With r2SCAN meta-GGA, we obtain for Ni3CuSn3 [Cm, No. 8] a cell volume V (Z = 2) of 228.2 Å³.